{"compound": "Sb3O4F", "space_group": "P21/c", "system": "at 300 K", "method": "r2SCAN", "50% thermal conductivity accumulation frequency [cm⁻¹]": 30, "90% thermal conductivity accumulation frequency [cm⁻¹]": 167}
{"compound": "BaYAuSe3", "space_group": "#62", "method": "r2SCAN+rVV10", "mean net atomic charge of Ba from Bader analysis [e]": 1.45, "mean net atomic charge of Y from Bader analysis [e]": 1.95, "mean net atomic charge of Au from Bader analysis [e]": -0.16, "mean net atomic charge of Se from Bader analysis [e]": -1.08}
{"compound": "Sr3Cu8Sn4", "space_group": "P63mc", "method": "PBEsol", "net spin moment [μB per atom]": 0.00}
{"compound": "Nb2PdGa3", "space_group": "#194", "method": "r2SCAN", "calculated band gap [eV]": 0.00}
{"compound": "SrLa2PtO5", "space_group": "#127", "method": "r2SCAN", "E above hull [meV atom⁻¹]": 41, "cohesive energy per atom [eV per atom]": 6.14, "ρ_calc [g/cc]": 7.71, "ΔE_f with SOC [eV per atom]": -2.851}
{"compound": "ZrCuIn", "space_group": "#216", "method": "r2SCAN", "wavelength at the reflectance minimum [nm]": 410, "reflectance at the dip [%]": 43}
{"compound": "ordered Ga0.5Al0.5F3", "space_group": "#148", "system": "point defect Si_Al", "method": "HSE06", "remark": "further charges may be stable", "trap level E_t − E_v (+/0) [eV]": 8.32, "donor ionization energy (+/0) [eV]": 0.60}
{"compound": "Y3Pd2In4", "space_group": "#174", "method": "r2SCAN", "electron occupation of the 5p subshell per indium atom": 2.2, "centroid of the occupied In 5p PDOS (E_F = 0) [eV]": -2.52}
{"compound": "P21/c ZrO2(11-1) on Fm-3m K2PtCl6(100)", "method": "r2SCAN+rVV10 with HSE06 band edges", "barrier height for holes going from the film to the substrate [eV]": 0.79, "barrier height for electrons going from the substrate to the film [eV]": 3.06}
{"compound": "ordered Hg0.8Zn0.2Te", "space_group": "#160", "method": "r2SCAN + spin-orbit coupling", "remark": "The undoped crystal's own electrons and holes change the coefficient by 10 μV/K or more up to 10¹⁹ per cm³ at 300 K, up to 10¹⁹ at 600 K and up to 10²⁰ at 900 K, and the second set's often at heavier doping and lower temperature too. Those values, of which some even have their sign reversed, hang on the overlap, and on giving electrons and holes the same relaxation time. r2SCAN can close a real gap", "300 K thermoelectric power (TEP) without doping [μV/K]": -51, "600 K thermoelectric power (TEP) without doping [μV/K]": -62, "900 K thermoelectric power (TEP) without doping [μV/K]": -61}
{"compound": "Mg13Co", "space_group": "#12", "method": "r2SCAN", "density of states at the Fermi energy [per eV per atom]": 0.36}
{"compound": "Sc2Ti5Ge2N10", "space_group": "P-3m1", "method": "r2SCAN", "atomic volume [Å³/atom]": 10.5}
{"compound": "Ba3Zn2As2P2", "space_group": "#12", "method": "r2SCAN+rVV10", "zz component of the Zn electric-field-gradient tensor in its principal axis system [×10²¹ V/m²]": 2.71, "Zn NQCC (absolute value) [MHz]": 7.99, "highest zero-field quadrupole resonance frequency of the Zn nuclei [MHz]": 2.37, "zz component of the As electric-field-gradient tensor in its principal axis system [×10²¹ V/m²]": 27.3, "EFG asymmetry parameter η at the As site": 0.59}
{"compound": "La4Ti3O12", "space_group": "#148", "system": "+1.2% isotropic strain within the (11-20) plane", "method": "PBEsol", "remark": "without LO-TO splitting", "highest-frequency Γ mode without LO–TO splitting [cm⁻¹]": 735}
{"compound": "ordered AgGa0.5Al0.5S2", "space_group": "#82", "method": "r2SCAN", "m*_DOS (electrons) [m_0]": 0.22, "effective conduction band density of states (300 K) [per cm³]": 2.6e+18, "spacing of the two lowest CBs [eV]": 1.09, "effective hole mass [m_0]": 1.7, "density of states effective mass of holes [m_0]": 2.6, "300 K effective density of valence-band states N_V [per cm³]": 1.1e+20}
{"compound": "film of NaI(100) (Fm-3m) on BaS(100) (Fm-3m), lattice match 2", "method": "r2SCAN+rVV10", "separation work [J m-2]": 0.243, "shortest film–substrate distance [Å]": 2.85, "interface dipole potential [eV]": 0.196}